DFT results

When the zirconium diboride/SiGe(110) metal-semiconductor junction is calculated with r2SCAN with HSE06 band edges (remark: this method failed its lab check), the electron barrier is 0.57 eV and the hole barrier is 0.47 eV.
We ran r2SCAN+rVV10 with HSE06 band edges on the orthorhombic dimolybdenum carbide (010)/rhombohedral magnesium titanate (10-14) interface (remark: this method failed a lab check: a barrier's change between two metals on one substrate) and found that its electron barrier is 0.82 eV and its hole barrier is 4.44 eV.
When the cubic Pd₃Sn(111)/trigonal SrMg₂Bi₂(0001) interface is calculated with r2SCAN+rVV10 with HSE06 band edges (remark: this method failed a lab check: a barrier's change between two metals on one substrate), the electron barrier is 0.520 eV.
We ran r2SCAN with HSE06 band edges on the tantalum disilicide/aluminum arsenide (001) metal-semiconductor junction (remark: this method failed a lab check: a barrier's change between two contacts on one III–V crystal; this method failed a lab check: a barrier's change between two nitrides or other such compounds on Si or Ge) and found that its electron barrier is 0.84 eV and its hole barrier is 1.15 eV.